C₀.₈H₀.₂ glass (2.310 g/cm3) by r²SCAN+rVV10 (remark: a learned potential made the glass) => scalar pressure P 7.0 GPa
Al₄CuTi₅ (No. 83) by r²SCAN => volumetric mass density 4.33 g/cm3, energy relative to competing phases 16 meV/atom, atomisation energy per atom 4.55 eV atom⁻¹, N(EF) 0.50 per eV per atom
CrCuO₆Pt (No. 15) by r²SCAN+U => Fermi-level density of states g(EF) in the presence of SOC 0.46 per eV per atom
Co₃Pd (No. 187) by r²SCAN => on-site magnetic moment m_Pd 0.31 Bohr magnetons